Calculated properties

RbHfTiN3 [Cmcm] by r2SCAN meta-GGA => E_coh (SOC) 5.74 eV per atom